| Formula | Space group | Case | Theory | Result |
|---|---|---|---|---|
| AlNiLa3S7(10-10) surface | P63 | outermost layer S, subsurface 2 Ni and, on the other side, outermost layer S, subsurface LaS | r²SCAN | mean surface energy γ 0.80 J m⁻²; position of filled surface states above the valence band edge 0.47 eV; energy separation of unfilled surface states below the conduction-band bottom 0.26 eV; mean direction-averaged surface stress (tensile positive) 0.2 N/m |
| Zn5Rh8B4(010) surface | Cmmm | outermost layer 3 Zn, subsurface 2 Rh and, on the other side, outermost layer 2 Rh, subsurface Rh | r²SCAN | mean surface energy γ 1.85 J m⁻²; mean direction-averaged surface stress (tensile positive) 0.9 N/m |
| AlIn2P3(001) surface | I-4m2 | outermost layer half a layer of In, subsurface P and In and, on the other side, outermost layer half a layer of In, subsurface P and Al | r²SCAN | mean surface energy γ 1.18 J m⁻²; position of filled surface states above the valence band edge 0.25 eV; energy separation of unfilled surface states below the conduction-band bottom 0.68 eV; mean direction-averaged surface stress (tensile positive) 1.6 N/m |
| Mn2Nb Laves phase(10-11) surface | - | outermost layer Nb, subsurface 2 Mn and, on the other side, outermost layer NbMn, subsurface Mn | r²SCAN | mean surface energy γ 2.41 J m⁻²; mean direction-averaged surface stress (tensile positive) 0.6 N/m |
| beta-V2N | P-31m | (0001) surface, ending in N over 3 V and, on the other side, ending in 3 V over 2 N | r²SCAN | mean surface energy γ 3.46 J m⁻²; mean direction-averaged surface stress (tensile positive) 0.5 N/m |
| Ba3CaZn2 | P4mm | (101) surface, ending in Zn over Zn and Ba and, on the other side, ending in BaCa over Ba | r²SCAN | mean surface energy γ 0.54 J m⁻²; mean direction-averaged surface stress (tensile positive) 0.0 N/m |
| SnCdAsP(10-11) surface | R3m | outermost layer As, subsurface Sn and, on the other side, outermost layer Cd, subsurface P | r2SCAN+rVV10 | mean surface energy γ 0.90 J m⁻²; mean direction-averaged surface stress (tensile positive) 1.4 N/m |
| AlNb3C(001) surface | Cmcm | outermost layer Nb, subsurface C and, on the other side, outermost layer NbAl, subsurface Nb | r²SCAN | mean surface energy γ 2.50 J m⁻²; mean direction-averaged surface stress (tensile positive) 3.6 N/m |